Computed values

| crystal | symmetry | case | expt. | method | refractive index at 589 nm with excitons |
|---|---|---|---|---|---|
| CuAu-ordered GaAlN2 | P-4m2, tetragonal | pressurized to 5 GPa | - | HSE06+BSE | 2.373 |
| Mg2RuH6 | Fm-3m | -2% uniaxial strain along [111] | - | HSE06+BSE | 2.412 |
| Rb2PdH6 | Fm-3m, cubic | pressurized to 3 GPa | - | HSE06+BSE | 2.030 |
| AgAlS2 | Pna21, orthorhombic | - | AgAlS2 (chalcopyrite, I-42d): refractive index = 2.3 | HSE06+BSE | 2.541 |